Computed values

According to r2SCAN, In4Ba in P-1 has a plasma frequency of 3.47 eV, a rms Fermi velocity of 6.84 ×10⁵ m/s, a resistivity times mean free path of 30.1 ×10⁻¹⁶ Ω m², a lowest plasma frequency of 2.54 eV, a highest plasma frequency of 4.10 eV and a resistivity times mean free path along best axis of 22.9 ×10⁻¹⁶ Ω m².

At the r2SCAN level, Ac2H2TeS in P-3m1 shows a band centre from the valence band top (filled shells, Te 5s) of -9.42 eV, an electrons per atom (filled shells, Te 5p) of 4.4, a band centre from the valence band top (filled shells, Te 5p) of -1.01 eV, an electrons per atom (filled shells, S 3p) of 4.6 and a band centre from the valence band top (filled shells, S 3p) of -2.00 eV.